Simulation summary

Crystal & Space group & Functional & Result \\
\hline
Pd$_{3}$CrLa$_{2}$As$_{4}$ & P$\bar{4}$m2, tetragonal & r²SCAN & cell volume V (10 atoms) 198.7 Å³ \\
Ta$_{10}$Mg$_{21}$N$_{30}$ & P$\bar{1}$, triclinic & r²SCAN & cell volume V (61 atoms) 644.2 Å³; volume per atom 10.56 Å³ \\
InLa$_{3}$O$_{6}$ & Ia$\bar{3}$, cubic & r2SCAN+rVV10 & cell volume V 1352 Å³; number of formula units Z 8 \\
Pb5SeTe4 & C2/m & HSE & cell volume V 669.7 Å³; number of atoms in the cell 20 \\